Compound & Symmetry & Method & Result \\
\hline
Zr$_3$AlC & Pm$\bar{3}$m, No. 221 & PET-OMat-S (machine-learned potential) & volume of the unit cell (5 atoms) 92.55 Å³ \\
CsK(OH)$_2$ & P2$_1$, No. 4 & r²SCAN+rVV10 & cell volume 189.5 Å³; number of formula units Z 2 \\
NiAlSi & F$\bar{4}$3m, No. 216 & r2SCAN & conventional cell volume 164.5 Å³; number of formula units Z 4 \\
Au$_2$TlSb & Pmc2$_1$, No. 26 & r2SCAN & unit cell volume 215.9 Å³; number of atoms in the cell 8; volume per atom 26.99 Å³ \\
Li$_3$O$_2$ & R$\bar{3}$m, No. 166 & r2SCAN & cell volume (hexagonal axes) 196.2 Å³; number of atoms in the cell 15 \\
monoclinic LaTaO$_4$ & - & r²SCAN+rVV10 & unit-cell volume (24 atoms) 324.5 Å³; volume per atom 13.52 Å³ \\
Se & R-3 & r²SCAN+D3(BJ) & unit cell volume (hexagonal axes) 491.0 Å³; number of atoms in the cell 18; volume per atom 27.28 Å³ \\
Ga$_4$BiSb$_3$S$_8$ & R$\bar{3}$m, No. 166 & r2SCAN & volume of the unit cell (hexagonal axes) 1083 Å³; number of atoms in the cell 48; volume per atom 22.57 Å³ \\